First-principles data

Compound & Space group & Functional & Incompressibility [GPa] \\
\hline
SrRuSi3 & I4mm & DFT (r2SCAN) & 104 \\
SmGaS3 & Pnma & DFT (r2SCAN) & 52 \\
BaZnF4 & Cmc21 & HSEsol & 65 \\
Co3Ni2Pt3 & Immm & DFT (r2SCAN) & 215 \\
tialite (Al2TiO5) & - & DFT (r2SCAN) & 203 \\
Mg2CdO3 & P-3m1 & DFT (r2SCAN) & 158 \\
ordered CuGaSe1.5S0.5 & C2 & DFT (r2SCAN) & 74 \\
NiCrO3 & P-1 & r2SCAN+U & 204 \\
Rb4PbBr6 & R-3c & r2SCAN+rVV10 & 16 \\
Sc5In2Te2 & Cmce & DFT (r2SCAN) & 69 \\
Na2SnF6 & P42/mnm & DFT (r2SCAN) & 41 \\
Mg6Se5S & C2/m & DFT (r2SCAN) & 68 \\
NbOsSi & Pnma & DFT (r2SCAN) & 263 \\
Hf4WZn3 & P4/mmm & DFT (r2SCAN) & 133 \\
RbYTe2 & P-3m1 & DFT (PBEsol) & 30 \\
CsCuO & I4/mmm & DFT (r2SCAN) & 27 \\
ScMg4Pt15 & P4/mmm & DFT (r2SCAN) & 208 \\
Ba3NiC4 & C2/m & DFT (r2SCAN) & 46 \\
Al5Se8 & R-3m & r2SCAN+rVV10 & 56 \\
Sr2Au2Al3 & C2/m & DFT (r2SCAN) & 63 \\
MoO3 & P-1 & DFT (r2SCAN) & 35 \\
ordered PtHg0.5Cd0.5 & P4/mmm & DFT (r2SCAN) & 161 \\
MnAs2 & Pnnm & DFT (PBEsol) & 146 \\
ordered Ga1.5Al0.5AsBi & Cmm2 & PET-OMAD-S (machine-learned potential) & 50 \\